First-principles data

[hybrid DFT (HSE06)] BaSr2MoN4 (Pmn21): clamped-ion dielectric permittivity ε(∞) = 4.72, n = 2.17, birefringence Δn = 0.048, sub-gap reflectivity R = 0.137, electronic contribution to the polarizability = 21.4 Å³ per formula unit
[DFT (r2SCAN)] monoclinic CuGaSTe (Cc, monoclinic): clamped-ion dielectric permittivity ε(∞) = 9.73, ionic contribution to the dielectric constant = 2.49, n = 3.12, birefringence Δn = 0.065, sub-gap reflectivity R = 0.265, electronic contribution to the polarizability = 16.1 Å³ per formula unit
[hybrid DFT (HSE06)] monoclinic IrO₄Sr (C2/c, monoclinic): clamped-ion dielectric permittivity ε(∞) = 4.96, n = 2.23, birefringence Δn = 0.425, sub-gap reflectivity R = 0.145, electronic contribution to the polarizability = 12.3 Å³ per formula unit
[hybrid DFT (HSE06)] orthorhombic F₆FeHf (Immm, orthorhombic): clamped-ion dielectric permittivity ε(∞) = 2.01, n = 1.42, birefringence Δn = 0.007, sub-gap reflectivity R = 0.030, electronic contribution to the polarizability = 8.07 Å³ per formula unit
[r²SCAN and r²SCAN+rVV10] orthorhombic Hg₂MgTe₃ (Cmc2₁, orthorhombic): clamped-ion dielectric permittivity ε(∞) = 8.76, ionic contribution to the dielectric constant = 5.51, n = 2.96, birefringence Δn = 0.037, sub-gap reflectivity R = 0.245, electronic contribution to the polarizability = 35.4 Å³ per formula unit
[DFT (r2SCAN)] Hf2NiRuSb2 (I-42d): clamped-ion dielectric permittivity ε(∞) = 17.0, ionic contribution to the dielectric constant = 6.92, n = 4.12, birefringence Δn = 0.011, sub-gap reflectivity R = 0.371, electronic contribution to the polarizability = 23.7 Å³ per formula unit
[DFT (r2SCAN)] Cs2Th(AsO4)2 (I41/amd) (remark: has imaginary modes): clamped-ion dielectric permittivity ε(∞) = 2.91, n = 1.71, birefringence Δn = 0.019, sub-gap reflectivity R = 0.068, electronic contribution to the polarizability = 23.4 Å³ per formula unit, largest ωLO among the polar modes = 880 cm-1
[hybrid DFT (HSE06)] Y3MnO7 (C2221): clamped-ion dielectric permittivity ε(∞) = 5.13, n = 2.27, birefringence Δn = 0.265, sub-gap reflectivity R = 0.150, electronic contribution to the polarizability = 19.2 Å³ per formula unit
[r²SCAN and HSE06] cubic AlCr₄CuS₈ (F-43m, cubic): clamped-ion dielectric permittivity ε(∞) = 7.85, ionic contribution to the dielectric constant = 2.22, n = 2.80, birefringence Δn = 0.000, sub-gap reflectivity R = 0.225, electronic contribution to the polarizability = 40.7 Å³ per formula unit
[r²SCAN and r²SCAN+rVV10] cubic BiCs₃O₃ (P2₁3, cubic): clamped-ion dielectric permittivity ε(∞) = 3.38, ionic contribution to the dielectric constant = 4.92, n = 1.84, birefringence Δn = 0.000, sub-gap reflectivity R = 0.087, electronic contribution to the polarizability = 20.1 Å³ per formula unit
[DFT (r2SCAN)] tetragonal La₂O₅Re (I4/m, tetragonal): clamped-ion dielectric permittivity ε(∞) = 4.94, ionic contribution to the dielectric constant = 15.2, n = 2.22, birefringence Δn = 0.027, sub-gap reflectivity R = 0.144, electronic contribution to the polarizability = 16.3 Å³ per formula unit
[hybrid DFT (HSE06)] BaYMgNbO6 (P1): clamped-ion dielectric permittivity ε(∞) = 4.10, n = 2.03, birefringence Δn = 0.048, sub-gap reflectivity R = 0.115, electronic contribution to the polarizability = 15.5 Å³ per formula unit